Calculated properties

Formula & Symmetry & Case & Method & Remark & Result \\
\hline
ZnSiSbAs & I212121 & 1 + 1 superlattice & HSE06 hybrid DFT & - & hole mass (harmonic mean over directions) 0.156 m_e \\
trigonal Cd$_{3}$Zn$_{3}$S$_{2}$Se$_{4}$ & P3m1 & - & DFT (PBEsol) & - & hole mass (harmonic mean over directions) 0.275 m_e; shear modulus (Hill average) 20.78 GPa; Young's modulus (Hill average) 55.85 GPa; elastic constant C11 85.37 GPa; elastic constant C12 46.21 GPa \\
As1 Cu3 K1 P1 Rb2 & R3m & - & r²SCAN+D3(BJ)-ATM & - & hole mass (harmonic mean over directions) 1.166 m_e; energy of mixing from KRb2Cu3P2 and KRb2Cu3As2 in the R-3m structure -0.119 meV/atom \\
trigonal GaB$_{2}$NP$_{2}$ & P3m1 & - & TASK & - & hole mass (harmonic mean over directions) 0.331 m_e \\
monoclinic CsRb$_{2}$KAu$_{2}$Bi$_{2}$ & Pm & - & DFT (PBEsol) & doubtful & hole mass (harmonic mean over directions) 1.425 m_e \\
cubic NaCaAlH$_{6}$ & F$\bar{4}$3m & - & EV93 & - & hole mass (harmonic mean over directions) 0.667 m_e \\
monoclinic Ba$_{2}$GeS$_{2}$Se$_{2}$ & P2$_{1}$/m & - & BEEF-vdW & - & hole mass (harmonic mean over directions) 0.750 m_e \\
Tl2NaLaF6 & I4/m & - & DFT (PBEsol) & doubtful & hole mass (harmonic mean over directions) 2.484 m_e \\
triclinic Cu$_{2}$InAlSSe$_{3}$ & P1 & - & r2SCAN meta-GGA & - & hole mass (harmonic mean over directions) 0.434 m_e \\
KNaYb2Se4 & P-6m2 & 1 + 1 superlattice & HSE06 hybrid DFT & - & hole mass (harmonic mean over directions) 0.471 m_e \\
tetragonal Ba$_{3}$BeN$_{2}$O & P4/mmm & - & r2SCAN meta-GGA & - & hole mass (harmonic mean over directions) 0.897 m_e \\
AgZnScSe3 & Cm & - & r²SCAN+D3(BJ) & doubtful & hole mass (harmonic mean over directions) 0.689 m_e \\
Rb2SiH5F & I4mm & - & SCAN & - & hole mass (harmonic mean over directions) 1.627 m_e \\
Ba4PTe2Br & I4/mmm & - & r2SCAN meta-GGA & - & hole mass (harmonic mean over directions) 0.631 m_e; shear modulus (Hill average) 16.92 GPa; Young's modulus (Hill average) 42.64 GPa; elastic constant C11 72.95 GPa; elastic constant C12 10.54 GPa \\
monoclinic YLuF$_{2}$Cl$_{4}$ & C2 & - & r²SCAN-L & doubtful & hole mass (harmonic mean over directions) 1.536 m_e \\
cubic Zn$_{4}$SiGeO$_{8}$ & F$\bar{4}$3m & - & DFT (PBEsol) & - & hole mass (harmonic mean over directions) 1.172 m_e; shear modulus (Hill average) 70.64 GPa; Young's modulus (Hill average) 189.0 GPa; highest zone-centre vibration of the computed cell 770.2 cm⁻¹; energy of mixing from Zn2GeO4 and Zn2SiO4 in the Fd-3m structure 3.434 meV/atom; Poisson's ratio (Hill average) 0.338 \\
Sr2ZnNAs & P21/m & - & PBEsol+D3(BJ) & - & hole mass (harmonic mean over directions) 0.177 m_e \\
monoclinic In$_{2}$AlGa$_{2}$P$_{4}$As & Cm & uniaxial [100] strain of -2.4% & DFT (PBEsol) & - & hole mass (harmonic mean over directions) 0.314 m_e; energy relative to the unstrained cell 4.922 meV/atom; uniaxial stress, positive in tension -2.866 GPa \\
tetragonal Ca$_{2}$ScTaO$_{6}$ & P4/mmm & - & mBJ & - & hole mass (harmonic mean over directions) 1.596 m_e \\
rhombohedral Na$_{4}$BaAs$_{2}$ & R$\bar{3}$m & +1% (10$\bar{1}$0) biaxial strain & DFT (PBEsol) & - & hole mass (harmonic mean over directions) 0.234 m_e; energy relative to the unstrained cell 0.849 meV/atom; mean in-plane stress, positive in tension 0.537 GPa \\
hexagonal KTaSe$_{2}$ & P6$_{3}$/mmc & - & SG4 & - & hole mass (harmonic mean over directions) 0.530 m_e; shear modulus (Hill average) 43.26 GPa; Young's modulus (Hill average) 106.7 GPa; elastic constant C11 126.2 GPa; elastic constant C12 39.26 GPa \\
rhombohedral NaAgF$_{6}$ & R$\bar{3}$ & - & r2SCAN meta-GGA & doubtful & hole mass (harmonic mean over directions) 3.872 m_e \\
rhombohedral Zn$_{7}$S$_{4}$Se$_{3}$ & R3m & - & r²SCAN+D4 & - & hole mass (harmonic mean over directions) 0.438 m_e \\
CSe2 & P42/mnm & - & r²SCAN+D3(BJ) & doubtful & hole mass (harmonic mean over directions) 1.185 m_e \\
orthorhombic Sr$_{2}$MgBi$_{2}$ & Cmc2$_{1}$ & - & r2SCAN meta-GGA & - & hole mass (harmonic mean over directions) 0.221 m_e \\
GeBi2Sb2Te7 & P-3m1 & - & DFT-LDA & - & hole mass (harmonic mean over directions) 0.112 m_e; shear modulus (Hill average) 29.15 GPa; Young's modulus (Hill average) 71.60 GPa; elastic constant C11 89.55 GPa; elastic constant C12 20.03 GPa \\
monoclinic BaSr$_{4}$N$_{2}$Te$_{2}$ & C2/m & - & DFT (PBEsol) & doubtful & hole mass (harmonic mean over directions) 1.589 m_e \\
tetragonal CsRbAg$_{2}$Cd$_{2}$Se$_{4}$ & P$\bar{4}$m2 & (2,2) superlattice & DFT (PBEsol) & - & hole mass (harmonic mean over directions) 0.658 m_e \\
monoclinic CH$_{7}$P$_{7}$O$_{4}$ & Pc & - & HSEsol & doubtful & hole mass (harmonic mean over directions) 1.352 m_e \\
trigonal SrCaMgH$_{6}$ & P$\bar{3}$m1 & (2,2) superlattice & rSCAN & - & hole mass (harmonic mean over directions) 0.480 m_e \\
rhombohedral Ge$_{3}$Si$_{13}$ & R3m & fixed Sn$_{3}$Si$_{13}$ cell & DFT (PBEsol) & - & hole mass (harmonic mean over directions) 0.160 m_e \\
rhombohedral InAlO$_{3}$ & R3c & -1.5% (0001) biaxial strain & r2SCAN meta-GGA & - & hole mass (harmonic mean over directions) 2.197 m_e; energy relative to the unstrained cell 7.324 meV/atom; mean in-plane stress, positive in tension -7.835 GPa \\